Computed values

Task: estimate the r²SCAN result for V2O2(CN2) (space group P-3m1).
Answer: cell volume per atom 10 Å^3/atom

Q: What does HSE06 give for Be₂CsF₈Ga (space group #166)?
A: The calculated bandgap energy is 8.4 eV.

Q: What does r²SCAN give for V₂W (space group #227) (same cell size and shape as TaV₂)?
A: The density of states N(E) averaged over approximately EF ± 0.2 eV is 0.519 states/eV per atom.

Q: What does r²SCAN+U give for LiNiO₄Pd (space group #74)?
A: The principal EFG component Vzz at the Li site is 0.033 ×10²¹ V/m², the EFG asymmetry parameter η at the Li site is 0.92, the magnitude of the Li quadrupole coupling constant is 0.032 MHz, the highest Li NQR frequency is 0.018 MHz, the principal EFG component Vzz at the Ni site is -6.17 ×10²¹ V/m² and the EFG asymmetry parameter η at the Ni site is 0.26.

Task: estimate the r²SCAN+rVV10 with dielectric-dependent hybrid r²SCAN band edges result for a tetragonal MgSiAs₂(110)/tetragonal AgGaS₂(110) junction (remark: not checked against measurements).
Answer: valence band discontinuity ΔEv (positive if higher in MgSiAs₂) 0.87 eV and conduction band discontinuity ΔEc (positive if higher in MgSiAs₂) 0.20 eV

Q: What does r²SCAN give for BiO₆SmSr₂ (space group #14) (remark: 4f levels left out)?
A: The calculated minimum direct band gap is 2.86 eV, the calculated band gap with SOC is 2.63 eV and the calculated minimum direct band gap with spin-orbit coupling is 2.88 eV.

Task: estimate the r²SCAN+rVV10 result for Cm₂SiAt₂ (space group #164).
Answer: Cm magnetic moment 6.80 μ_B, Si local moment -0.16 μ_B and At local moment -0.04 μ_B

Q: What does r²SCAN give for NiPtSn (space group #11)?
A: The calculated bandgap energy is 0.0 eV.